crystal  symmetry  case  functional  result
Sr2Al3Si4  Cmce, No. 64  -  DFT-r2SCAN  real part of the dielectric function at 633 nm 1.1; optical dielectric constant (imaginary part, 633 nm) 32
(1 1 0)-oriented BaMn2Si2O7 surface  C2/c, No. 15  outermost layer O, subsurface O and O  r2SCAN+U  on-site magnetic moment μ of the outermost Mn atoms 3.97 Bohr magnetons
(1 1 0)-oriented HfTaC2 surface  P4/mmm, No. 123  outermost layer HfTaC2, subsurface HfTaC2  DFT-r2SCAN  outward displacement of the outermost Hf atoms relative to the slab centre -0.04 angstrom; outward displacement of the outermost Ta atoms relative to the slab centre -0.18 angstrom; outward displacement of the outermost C atoms relative to the slab centre 0.01 angstrom
Sr2Mg2In3  Cmcm  -  DFT-r2SCAN  CIELAB lightness L* 83; a* -4; colour coordinate b* 3; CIELAB chroma C* 5
YGeF7  P21, No. 4  electrons  r2SCAN + spin-orbit coupling  maximum power factor divided by relaxation time at 300 K 3.6 ×10¹⁰ W/(m K² s); maximum power factor divided by relaxation time at 600 K 8.9 ×10¹⁰ W/(m K² s); maximum power factor divided by relaxation time at 900 K 13 ×10¹⁰ W/(m K² s)
Eu2Pt3Si5  Ibam, No. 72  -  DFT-r2SCAN  ε2^inter(3 eV) 12; ε2^inter(5 eV) 9.0
TlInCl3  R3, No. 146  (0001)-plane biaxial strain: +0.75%  SevenNet-0 (machine-learned potential)  atomic volume 33 Å^3/atom
Rh5InAl4  P4/mmm, No. 123  -  DFT-r2SCAN  dimensionless electron–phonon coupling (EPC) strength λ 0.17; partial λ of the lowest three phonon branches relative to λ_tot 36 %; superconducting Tc 0.00 K; superconducting Tc from anisotropic theory 0.00 K; electronic specific heat coefficient γ including electron-phonon enhancement 7.4 mJ/(K² mol of formula units); N_↑(EF) + N_↓(EF) 0.27 per eV per atom